Computed values

PET-OMat-S (machine-learned potential) run on CdSnTe2 (R-3m) finished: unit cell volume (hexagonal axes) = 368.8 Å³, number of formula units Z = 3, volume per atom = 30.74 Å³
PET-OMAD-S (machine-learned potential) run on Ga2Tl2Se2TeS (Fmm2) finished: unit cell volume = 833.1 Å³, number of formula units Z = 4